Simulation summary

* SnAs2 (space group No. 55): r2SCAN+rVV10 closest As–As contact distance 2.55 angstrom, minimum tin–arsenic bond distance d_min 2.61 angstrom
* Nb2Co2Ga (space group Immm): r2SCAN heat of formation -0.1 eV/atom
* K2NaGeOF5 (space group I4mm): HSEsol theoretical direct band gap 5.260 eV
* Cs3CeSc2Te6 (space group No. 12): r2SCAN+rVV10 shifted to the HSE06 gap theoretical absorption edge offset above Eg 1.20 eV, direct-transition absorption onset at α = 10 × 10⁴ cm⁻¹ 3.21 eV, direct contribution to the absorption coefficient at 589 nm 0.30 per μm, η_max of an ideal 0.5 μm thick solar cell (direct transitions only) 6.1 %
* TiNiRh4Zn2 (space group No. 123): r2SCAN mean Ti Bader volume 8.8 Å3, mean Ni Bader volume 10.7 Å3, mean Rh Bader volume 16.5 Å3, mean Zn Bader volume 10.6 Å3
* Sr2LaNbO6 (space group No. 12): SCAN0 theoretical direct band gap 6.031 eV
* Cs2HgSe2 (space group C2/m), +1.2% biaxial strain in the (001) plane: r2SCAN electron band mass 0.41 m_0
* Y4SnGeTe2 (space group No. 119), 119Sn nuclear gamma resonance (NGR) spectrum: r2SCAN+rVV10 Sn Mössbauer isomer shift with respect to CaSnO3 or SnO2 1.89 mm/s, Mössbauer quadrupole splitting of tin 0.26 mm/s, Vzz at the Sn nucleus -3.16 ×10²¹ V/m², EFG asymmetry parameter η at the Sn site 0.00
* Hf2ReMn3 (space group No. 194): r2SCAN theoretical band gap 0.0 eV
* Co3Pt (space group C2/m): r2SCAN+SOC magnetocrystalline anisotropy coefficient 5.45 MJ/m³, magneto-crystalline anisotropy energy E_MCA 0.55 meV per magnetic atom, μ₀H_K 9.4 T, hardness parameter κ 1.79, theoretical limit of the magnetic energy product (BH)_max 427 kJ/m³, spin-only saturation magnetization μ₀M_s 1.46 T; vs lab value: Co3Pt (hexagonal, P63/mmc): saturation magnetisation 1.382 T; Co3Pt (phase not stated): magnetic anisotropy constant 2 MJ/m³ (chemically ordered)
* Li2InGaS4 (space group I-4): MACE-MPA-0 (machine-learned potential) G_Hill 21.79 GPa, Young's modulus (Voigt–Reuss–Hill average) 55.56 GPa, elastic stiffness c11 59.45 GPa, elastic stiffness c12 27.22 GPa, elastic stiffness c13 34.94 GPa, elastic stiffness c33 58.23 GPa
* Li2EuGeSe4 (space group No. 121): r2SCAN Eu 5d electron count per atom (filled states) 1.3, Eu 4f electron count per atom (filled states) 7.0, barycentre of the filled part of the Eu 4f band referenced to the valence band edge Ev -0.07 eV, Ge 4s electron count per atom (filled states) 1.3, barycentre of the filled part of the Ge 4s band referenced to the valence band edge Ev -10.74 eV, Ge 4p electron count per atom (filled states) 2.2
* LiTlCl2 (space group No. 63): AFQMC on cohesion (with the RPA's size correction) E_coh (AFQMC) 3.31 eV/atom, fraction of the cohesive energy due to electron correlation 30.9 %
* Sn4S6TeSe (space group No. 156): rVV10 (remark: doubtful) mh* (harmonic average over directions) 0.586 m_0
* Hg2SnSe4 (space group No. 82), mobile electrons: r2SCAN+SOC (remark: The undoped crystal's own electrons and holes change the coefficient by 10 μV/K or more up to 10¹⁸ per cm³ at 900 K, and the second set's often at heavier doping and lower temperature too. Those values hang on the gap, and on giving electrons and holes the same relaxation time. r2SCAN usually makes a gap too narrow. HSE06 gives these bands a gap of 0.91 eV) Seebeck coefficient at 300 K and a carrier concentration of 1e+18 cm⁻³ -182 μV/K, Seebeck coefficient at 300 K and a carrier concentration of 1e+19 cm⁻³ -61 μV/K
* SnW4S3Se7 (space group No. 156): r2SCAN+rVV10 minimum optical phonon frequency ω_min at the Γ point (imaginary modes negative) 13.27 cm^-1